Computed values

Q: What does r2SCAN+rVV10 give for Fm-3m Pt(111) on I4122 CdAs2(110)?
A: The shortest film–substrate distance is 2.38 angstrom and the dipole potential step across the interface is 0.911 eV.

Task: estimate the r2SCAN+rVV10 result for Ag₂MoO₄(111) with a Hf₃Al₃C₅(0001) overlayer.
Answer: shortest film–substrate distance 1.78 angstrom and dipole potential step across the interface -1.44 eV

Task: estimate the r2SCAN+rVV10 result for CaB₂O₄(001) with a NdZn(110) overlayer.
Answer: shortest film–substrate distance 2.44 angstrom and dipole potential step across the interface 1.13 eV

Task: estimate the r2SCAN+rVV10 result for GeSe(100) with an YSb(100) overlayer.
Answer: shortest film–substrate distance 2.83 angstrom and dipole potential step across the interface -0.34 eV

Q: What does r2SCAN+rVV10 give for MgTe(112̄0) with a ScGe₂(010) overlayer?
A: The shortest film–substrate distance is 2.62 angstrom and the dipole potential step across the interface is 0.635 eV.

Q: What does r2SCAN+rVV10 give for LaN(100) with a PaN(100) overlayer?
A: The shortest film–substrate distance is 2.15 angstrom and the dipole potential step across the interface is 1.04 eV.

Q: What does r2SCAN+rVV10 give for tetragonal ZrO₂(001) with a V₂GaC(0001) overlayer?
A: The shortest film–substrate distance is 2.01 angstrom and the dipole potential step across the interface is 0.68 eV.

Task: estimate the r2SCAN+rVV10 result for Tl₂O(0001) with a Ti(0001) overlayer.
Answer: shortest film–substrate distance 2.75 angstrom and dipole potential step across the interface 0.567 eV

Task: estimate the r2SCAN+rVV10 result for Fm-3m YSb(100) on Fm-3m PbS(100), fit 2.
Answer: shortest film–substrate distance 2.85 angstrom and dipole potential step across the interface 0.185 eV

Task: estimate the r2SCAN+rVV10 result for Bi₂Te₃(0001) with a TaC(100) overlayer.
Answer: shortest film–substrate distance 3.07 angstrom

Task: estimate the r2SCAN+rVV10 result for tetragonal ZrO₂(001) with a MgAl₂O₄(100) overlayer.
Answer: shortest film–substrate distance 1.81 angstrom

Task: estimate the r2SCAN+rVV10 result for CaS(100) with a ScPd₃(100) overlayer.
Answer: shortest film–substrate distance 2.61 angstrom and dipole potential step across the interface 1.39 eV

Q: What does r2SCAN+rVV10 give for Fm-3m Au(100) on Fd-3m Ge(100)?
A: The shortest film–substrate distance is 2.52 angstrom and the dipole potential step across the interface is 0.531 eV.

Q: What does r2SCAN+rVV10 give for hexagonal CdS(0001)A with a Cr(111) overlayer?
A: The shortest film–substrate distance is 2.25 angstrom and the dipole potential step across the interface is -0.479 eV.

Task: estimate the r2SCAN+rVV10 result for Sr₃GeO(100) with a Ru(0001) overlayer.
Answer: shortest film–substrate distance 2.52 angstrom and dipole potential step across the interface 3.00 eV

Q: What does r2SCAN+rVV10 give for ZnSe(110) with a Na(110) overlayer?
A: The shortest film–substrate distance is 2.82 angstrom and the dipole potential step across the interface is -1.23 eV.

Q: What does r2SCAN+rVV10 give for F-43m NiMnSb(111) on P63/mmc LaSeF(0001)?
A: The shortest film–substrate distance is 2.38 angstrom and the dipole potential step across the interface is -1.04 eV.

Task: estimate the r2SCAN+rVV10 result for 6H SiC(101̄0) with a MoSi₂(101) overlayer.
Answer: shortest film–substrate distance 1.88 angstrom and dipole potential step across the interface 0.226 eV

Q: What does r2SCAN+rVV10 give for Si(111) with a BaAu₂P₄(001) overlayer, lattice match 2?
A: The shortest film–substrate distance is 2.27 angstrom.

Q: What does r2SCAN+rVV10 give for Pm-3m YMg(100) on Cmc21 SrBi2Ta2O9(100)?
A: The shortest film–substrate distance is 1.90 angstrom and the dipole potential step across the interface is -2.03 eV.

Q: What does r2SCAN+rVV10 give for CsS(010) with a CoGa₃(111) overlayer?
A: The shortest film–substrate distance is 2.22 angstrom and the dipole potential step across the interface is 1.10 eV.

Task: estimate the r2SCAN+rVV10 result for TaSe₃(101̄) with a Co₂Al₉(101) overlayer.
Answer: shortest film–substrate distance 2.30 angstrom and work function difference (film minus the substrate) -1.03 eV

Task: estimate the r2SCAN+rVV10 result for Im-3m Mo(100) on P63cm GdInO3(10-10).
Answer: shortest film–substrate distance 2.08 angstrom and dipole potential step across the interface 1.21 eV

Task: estimate the r2SCAN+rVV10 result for InGaAs₂(001) [zincblende (100)] with a PdSe(001) overlayer.
Answer: shortest film–substrate distance 2.41 angstrom and dipole potential step across the interface 0.90 eV

Task: estimate the r2SCAN+rVV10 result for Ca₃PN(100) with a Mn₂Au(001) overlayer.
Answer: shortest film–substrate distance 1.82 angstrom and dipole potential step across the interface 1.72 eV

Q: What does r2SCAN+rVV10 give for MgSb₂O₆(101) with a Nb₂GaC(0001) overlayer?
A: The shortest film–substrate distance is 2.03 angstrom and the dipole potential step across the interface is -0.472 eV.

Q: What does r2SCAN+rVV10 give for Im-3m Na(110) on P2/c GdTaO4(001)?
A: The shortest film–substrate distance is 2.24 angstrom and the dipole potential step across the interface is -0.34 eV.

Task: estimate the r2SCAN+rVV10 result for SiC₂N₄(110) with a NiS(022̄1) overlayer.
Answer: shortest film–substrate distance 1.98 angstrom and dipole potential step across the interface 0.03 eV

Task: estimate the r2SCAN+rVV10 result for Pnnm CuSe2(101) on R3c Ag3AsS3(11-20).
Answer: shortest film–substrate distance 2.54 angstrom and dipole potential step across the interface -0.18 eV

Task: estimate the r2SCAN+rVV10 result for P-6m2 NbN(10-10) on Pnnm CaBr2(010).
Answer: shortest film–substrate distance 2.82 angstrom and dipole potential step across the interface -1.06 eV

Task: estimate the r2SCAN+rVV10 result for Cu₃AsS₄(010) with an Ag(110) overlayer.
Answer: shortest film–substrate distance 2.51 angstrom and dipole potential step across the interface -0.793 eV

Q: What does r2SCAN+rVV10 give for Fm-3m Ni(111) on Pmc21 AlInN2(010) [wurtzite (10-10)]?
A: The shortest film–substrate distance is 1.96 angstrom and the dipole potential step across the interface is 0.742 eV.